First-principles data

| crystal | space group | theory | result |
|---|---|---|---|
| Ca$_{3}$Ga$_{3}$Si$_{2}$ | Cmcm, #63 | r2SCAN meta-GGA | volume of the conventional unit cell (Z = 4) 724.8 Å³ |
| NaRh$_{2}$NbO$_{6}$ | P6$_{3}$/m, #176 | r2SCAN meta-GGA | unit-cell volume (Z = 6) 686.4 Å³ |
| AgCO3 | C2/c | r2SCAN meta-GGA | cell volume (20 atoms) 233.4 Å³ |
| HgHfCl$_{6}$ | R-3, #148 | SevenNet-0+D3(BJ) (machine-learned potential) | unit cell volume (hexagonal axes, 24 atoms) 609.3 Å³; volume per atom 25.39 Å³ |
| Ca$_{2}$AlCrF$_{10}$ | P-1, #2 | MACE-MPA-0 (machine-learned potential) | conventional cell volume (14 atoms) 199.7 Å³ |
| LiAlTe$_{2}$ (lithium aluminum telluride) | Amm2, #38 | DFT-LDA | cell volume (Z = 2) 200.1 Å³ |
| Ba$_{2}$BiTaO$_{6}$ | R-3, #148 | PET-OMAD-S (machine-learned potential) | volume of the unit cell (hexagonal axes, 30 atoms) 467.1 Å³ |
| YScAuAg | F-43m, #216 | r2SCAN meta-GGA | conventional cell volume (Z = 4) 344.0 Å³; volume per atom 21.50 Å³ |
| GaAl$_{2}$ | Cmcm, #63 | DFT (PBE) | unit-cell volume (Z = 4) 204.9 Å³ |
| Ag3TeSe4 | Cmmm | r2SCAN meta-GGA | unit-cell volume 352.7 Å³; number of formula units Z 2; volume per atom 22.04 Å³ |
| YRh$_{3}$Ga$_{2}$ | P6/mmm, #191 | DFT (PBEsol) | unit cell volume 99.38 Å³; number of atoms in the cell 6 |
| ScIn2CrO6 | R3 | r2SCAN+U | conventional cell volume (hexagonal axes) 348.9 Å³; number of atoms in the cell 30 |